formula  space group  system  functional  remark  result
Ga9Cu2Y3  Immm, #71  temperature: 300  PET-OMAD, anharmonic (SCPH), at 300 K, on a structure that the potential relaxed and DFT didn't  -  SCPH atomic volume at 300 K using a machine learning interatomic potential 17.69 Å3/atom; S_vib (300 K, SCPH, MLIP) 521 J/(mol K)
Al2Pt9V  P4/mmm, #123  -  r2SCAN  -  ΔE_hull 0.0 meV per atom; cohesive energy (E_coh) 5.92 eV per atom; DOS at the Fermi level 0.62 per eV per atom; bare Sommerfeld coefficient 17.6 mJ/(mol K²); D_calc 17.48 g/cm³; spin-orbit-corrected formation energy per atom -0.651 eV per atom
Ga3InRh4Sr2  P-4m2, #115  -  r2SCAN  -  ΔE_hull 40 meV per atom; cohesive energy (E_coh) 4.30 eV per atom; DOS at the Fermi level 0.41 per eV per atom; bare Sommerfeld coefficient 9.7 mJ/(mol K²); D_calc 7.65 g/cm³
SnCuGd3S7  P6_3, #173  -  r2SCAN  -  vibrational entropy at 50 K 50 J/(mol K); vibrational entropy at 100 K 139 J/(mol K); vibrational entropy at 200 K 289 J/(mol K); vibrational entropy at 298 K 394 J/(mol K); vibrational entropy at 600 K 594 J/(mol K); vibrational entropy at 1000 K 745 J/(mol K)
hexagonal LiKSO4  -  -  r2SCAN  -  isochoric heat capacity CV at T = 50 K 33.6 J/(mol K); isochoric heat capacity CV at T = 100 K 62.3 J/(mol K); isochoric heat capacity CV at T = 200 K 95.9 J/(mol K); isochoric heat capacity CV at T = 298 K 118.3 J/(mol K); isochoric heat capacity CV at T = 600 K 151.9 J/(mol K); isochoric heat capacity CV at T = 1000 K 165.2 J/(mol K)
Zn3Sc3N5  P63/mmc  -  r2SCAN, harmonic, at constant volume  -  harmonic vibrational heat capacity at 298 K calculated with r2SCAN 216 J/(mol K)
GaIn5Ag4  C2/m, #12  -  r2SCAN  -  ΔE_hull 84 meV per atom; cohesive energy (E_coh) 2.60 eV per atom; DOS at the Fermi level 0.35 per eV per atom; bare Sommerfeld coefficient 8.1 mJ/(mol K²); D_calc 8.23 g/cm³
silicon aluminum oxynitride glass (Si0.57Al0.43O1.53N0.17)  -  -  r2SCAN+rVV10  a learned potential made the glass  vibrational entropy at 300 K 1.60 k_B per atom; zero-point energy 99.9 meV per atom
Ga3AuCa3Ge2  P-62m, #189  -  r2SCAN  -  ΔE_hull 12 meV per atom; cohesive energy (E_coh) 3.54 eV per atom; DOS at the Fermi level 0.17 per eV per atom; bare Sommerfeld coefficient 3.60 mJ/(mol K²); D_calc 5.98 g/cm³; spin-orbit-corrected formation energy per atom -0.667 eV per atom
BaGe2As2  P4_2mc, #105  -  r2SCAN+rVV10  -  isochoric heat capacity CV at T = 50 K 48.5 J/(mol K); isochoric heat capacity CV at T = 100 K 86.0 J/(mol K); isochoric heat capacity CV at T = 200 K 111.5 J/(mol K); isochoric heat capacity CV at T = 298 K 118.5 J/(mol K); isochoric heat capacity CV at T = 600 K 123.0 J/(mol K); isochoric heat capacity CV at T = 1000 K 124.0 J/(mol K)
Mg(NH3)2Cl2  Imma  -  r2SCAN+rVV10  -  isochoric heat capacity CV at T = 50 K 35 J/(mol K); isochoric heat capacity CV at T = 100 K 84 J/(mol K); isochoric heat capacity CV at T = 200 K 129 J/(mol K); isochoric heat capacity CV at T = 298 K 151 J/(mol K); isochoric heat capacity CV at T = 600 K 186 J/(mol K); isochoric heat capacity CV at T = 1000 K 214 J/(mol K)
YCo3Ga2  P6/mmm  -  r2SCAN  -  isochoric heat capacity CV at T = 50 K 38.4 J/(mol K); isochoric heat capacity CV at T = 100 K 94.2 J/(mol K); isochoric heat capacity CV at T = 200 K 131.4 J/(mol K); isochoric heat capacity CV at T = 298 K 141.0 J/(mol K); isochoric heat capacity CV at T = 600 K 147.6 J/(mol K); isochoric heat capacity CV at T = 1000 K 148.8 J/(mol K)
U3CrLi4S8  C2/m, #12  -  r2SCAN  -  ΔE_hull 50 meV per atom; cohesive energy (E_coh) 4.72 eV per atom; DOS at the Fermi level 0.19 per eV per atom; bare Sommerfeld coefficient 7.2 mJ/(mol K²); D_calc 5.37 g/cm³; spin-orbit-corrected formation energy per atom -1.602 eV per atom
Rh5LaP2  Immm, #71  -  r2SCAN  -  ΔE_hull 1 meV per atom; cohesive energy (E_coh) 5.66 eV per atom; DOS at the Fermi level 0.56 per eV per atom; bare Sommerfeld coefficient 10.64 mJ/(mol K²); D_calc 9.45 g/cm³
CaMg2Rh  Pnma  -  r2SCAN  -  vibrational entropy at 50 K 12.0 J/(mol K); vibrational entropy at 100 K 42.4 J/(mol K); vibrational entropy at 200 K 94.8 J/(mol K); vibrational entropy at 298 K 131.2 J/(mol K); vibrational entropy at 600 K 198.4 J/(mol K); vibrational entropy at 1000 K 248.8 J/(mol K)
Zn11CaGe  C2/m, #12  -  r2SCAN  -  ΔE_hull 102 meV per atom; cohesive energy (E_coh) 1.80 eV per atom; DOS at the Fermi level 0.24 per eV per atom; bare Sommerfeld coefficient 7.3 mJ/(mol K²); D_calc 6.73 g/cm³